DFT results

- NiZn7 (Fm-3m): DFT (r2SCAN) nearest neighbours (Ni–Zn) 2.65 Å, nearest neighbours (Zn–Zn) 2.65 Å
- KCuZrS3 (Cmcm): hybrid DFT (HSE06) electronic permittivity 6.29, refractive index 2.51, birefringence 0.721, reflectance below the gap 0.185, electronic polarisability 19.8 Å³ per formula unit
- Ti2N2O (I4/mmm), on the lattice of Zr2N2O: CAM-B3LYP computed band gap 4.72 eV
- NaTl2MnBr5 (Cmc2_1): r²SCAN+U+rVV10 largest spin moment within a sphere 4.58 μB, mean spin splitting in the top 1 eV of filled states 0.007 eV, mean spin splitting in the bottom 1 eV of empty states 0.011 eV, best other order less best altermagnet -0.1 meV per magnetic atom
- RuCo2Ni2 (R-3m), biaxially strained by -0.8% in the (0001) plane: DFT (r2SCAN) (remark: without LO-TO splitting) top optical phonon 285 cm-1
- K2NaIrF6 (Fm-3m): DD-r²SCANH computed smallest direct gap 8.049 eV
- F-43m BeTe(110) on Fd-3m Si(100), fit 4: r²SCAN+rVV10 work of separation 1.18 J/m², shortest distance across 2.21 Å, interface dipole -0.448 eV
- vendidaite (Al2(SO4)(OH)3Cl·6H2O), (11-1) surface plane, O (out of OH2) termination above H, 2 H (out of OH2) and H: r²SCAN+rVV10 filled surface states above valence top 0.87 eV, tensile surface stress averaged over directions 0.8 N/m
- ScInSnI6 (P312): r²SCAN+rVV10 mean Bader basin volume (Sc) 11.6 Å³, mean Bader basin volume (In) 31.4 Å³, mean Bader basin volume (Sn) 24.7 Å³, mean Bader basin volume (I) 50.1 Å³
- Y5Zn4Ga (P4/mmm): DFT (r2SCAN) electrons per atom (filled shells, Y 4d) 2.4, band centre from the Fermi level (filled shells, Y 4d) -1.78 eV, electrons per atom (filled shells, Zn 3d) 9.9, band centre from the Fermi level (filled shells, Zn 3d) -7.19 eV, electrons per atom (filled shells, Ga 4s) 1.2, band centre from the Fermi level (filled shells, Ga 4s) -6.33 eV
- Cs5Mn2S6 (C2/c): r²SCAN+rVV10 mean Bader basin volume (Cs) 38.3 Å³, mean Bader basin volume (Mn) 11.9 Å³, mean Bader basin volume (S) 36.1 Å³
- Sr3Zn2Si2 (C2/m): DFT (r2SCAN) absorption of a small sphere in water (400 to 700 nm) 18 μm²/μm³, absorption of a small sphere in water (700 to 1350 nm) 7.8 μm²/μm³
- Li4Ge3 (C2/m): DFT (r2SCAN) density 3.35 g/cm³, energy above competing phases 68 meV/atom, states at Fermi level 0.15 per eV per atom
- Sc2BC2 (I4/mmm): DFT (r2SCAN) energy of formation -0.70 eV/atom
- PdAsSe (P2_13), (201) surface plane: DFT-PBEsol surface energy 0.80 J/m2
- MoRuCo (P6_3/mmc): RPA@r²SCAN energy of formation 0.05 eV/atom